- Hf2NiGa3 (R-3m): PBEsol volume of the conventional unit cell (hexagonal axes, 18 atoms) 278.4 Å³